{"formula": "tetragonal Mn3Co3Sn2", "sg": "P4mm, no. 99", "xc": "DFT (r2SCAN)", "remark": "not the ground state", "magnetic moment [μB per formula unit]": 12.95}
{"formula": "tetragonal SrMnP", "sg": "P4/nmm, no. 129", "xc": "r2SCAN+rVV10", "magnetic moment [μB per formula unit]": 0.00}
{"formula": "Rb3Cr2Se4", "sg": "C2/c", "xc": "r2SCAN+rVV10", "remark": "the magnetic order is undecided", "magnetic moment [μB per formula unit]": 7.00}
{"formula": "tetragonal MgF2", "sg": "I-42d, no. 122", "xc": "DFT (r2SCAN)", "magnetic moment [μB per formula unit]": 0.00}
{"formula": "MgAuGa", "sg": "F-43m", "xc": "DFT (r2SCAN)", "magnetic moment [μB per formula unit]": 0.00}
{"formula": "CrVO4-type VPO4", "xc": "r2SCAN+rVV10", "magnetic moment [μB per formula unit]": 0.00}
{"formula": "rhombohedral KCuRu2O8", "sg": "R-3, no. 148", "xc": "DFT (r2SCAN)", "magnetic moment [μB per formula unit]": 2.00}
{"formula": "Fe4ZnGa3", "sg": "R-3m", "xc": "DFT (r2SCAN)", "remark": "another spin order may be lower", "magnetic moment [μB per formula unit]": 9.98}
{"formula": "V3Ge5As", "sg": "C2", "xc": "DFT (r2SCAN)", "remark": "the magnetic order is undecided", "magnetic moment [μB per formula unit]": 1.93}
{"formula": "orthorhombic Zr12O13", "sg": "Amm2, no. 38", "xc": "DFT (r2SCAN)", "magnetic moment [μB per formula unit]": 0.00}
{"formula": "tetragonal SiP", "sg": "I4/m, no. 87", "xc": "DFT (r2SCAN)", "magnetic moment [μB per formula unit]": 0.00}
{"formula": "double perovskite NiMnSc2O6", "xc": "r2SCAN+U+rVV10", "remark": "the magnetic order is undecided", "magnetic moment [μB per formula unit]": 5.0}
{"formula": "hexagonal CeGdH2Br4", "sg": "P-6m2, no. 187", "xc": "r2SCAN+rVV10", "magnetic moment [μB per formula unit]": 6.0}
{"formula": "orthorhombic Eu2Zn4Si3Ge", "sg": "Amm2, no. 38", "xc": "MGGAC", "remark": "another spin order may be lower", "magnetic moment [μB per formula unit]": 13.95}
{"formula": "rhombohedral Zr3ON", "sg": "R-3, no. 148", "xc": "DFT (r2SCAN)", "magnetic moment [μB per formula unit]": 0.00}
{"formula": "tetragonal Co4NiAl5", "sg": "P4/mmm, no. 123", "xc": "DFT (r2SCAN)", "magnetic moment [μB per formula unit]": 0.00}
{"formula": "Co3CuNi", "sg": "Cm", "xc": "DFT (LDA)", "remark": "another spin order may be lower", "magnetic moment [μB per formula unit]": 5.73}
{"formula": "trigonal Hf5Fe2Cu", "sg": "P3m1, no. 156", "xc": "DFT (r2SCAN)", "remark": "the magnetic order is undecided", "magnetic moment [μB per formula unit]": 3.62}
{"formula": "SrV4O10", "sg": "P-1", "xc": "r2SCAN+U", "remark": "the magnetic order is undecided", "magnetic moment [μB per formula unit]": 2.00}
{"formula": "Sb2Si3O9", "sg": "P63/m", "xc": "r2SCAN+rVV10", "magnetic moment [μB per formula unit]": 0.00}
{"formula": "trigonal Cu2IBr", "sg": "P3m1, no. 156", "xc": "DFT (r2SCAN)", "magnetic moment [μB per formula unit]": 0.00}
{"formula": "C40 TaSi2", "sg": "P6422", "xc": "vdW-DF2", "magnetic moment [μB per formula unit]": 0.00}
{"formula": "orthorhombic CsVO3", "sg": "Pbcm, no. 57", "xc": "r2SCAN+rVV10", "magnetic moment [μB per formula unit]": 0.00}
{"formula": "Sc2Ta4Al7", "sg": "R-3m", "xc": "DFT (r2SCAN)", "magnetic moment [μB per formula unit]": 0.00}